## Ge0.875Sn0.125/Si0.90625Sn0.09375 on Si0.5Ge0.5(001)
HSE06+SOC results
CBO (Si$_{0.90625}$Sn$_{0.09375}$ − Ge$_{0.875}$Sn$_{0.125}$): -0.357 eV
VBO (Ge$_{0.875}$Sn$_{0.125}$ − Si$_{0.90625}$Sn$_{0.09375}$): 0.903 eV
calculated band gap of Si$_{0.90625}$Sn$_{0.09375}$: 0.839 eV